Simulation summary

Q: What does r2SCAN meta-GGA give for the (312) Fe₃Co₄Al surface in No. 123 (slab: large)?
A: The adsorption energy of COOH by r2SCAN is -1.72 eV, the adsorption energy of HCOO by r2SCAN is -2.68 eV and the adsorption energy of COOH less that of HCOO by r2SCAN is 0.96 eV.